First-principles data

With r2SCAN+U, we obtain for Ba2 Ca1 Cu3 O6 (space group P4/mmm, #123) a N(E$_F$) of 0.39 per eV per atom.
Calculations on Cr1 Ni1 Pt2 (space group P4/mmm, #123) with r²SCAN yield a N(E$_F$) of 0.75 per eV per atom.
Calculations on La5Rh2Sn (space group I4/mcm) with r²SCAN yield a N(E$_F$) of 0.82 per eV per atom.
Calculations on Cr6 Ge6 Sc1 (space group Amm2, #38) with r²SCAN yield a N(E$_F$) of 0.29 per eV per atom.